Simulation summary

compound  space group  theory  result
orthorhombic LiScS₂  Pmmn  r2SCANh  total magnetic moment per formula unit 0.00 μB
tetragonal HfTiPt₄Zn₂  P4/mmm  DFT-r2SCAN  total magnetic moment per formula unit 0.00 μB
tetragonal Ag₈Cu₈Zn₈Sn₇OsSe₃₂  I4̄  HSEsol  net magnetic moment 0.00 μB/formula unit
orthorhombic BaAu₂P₄  Fddd  DFT-r2SCAN  total magnetic moment 0.00 μB per formula unit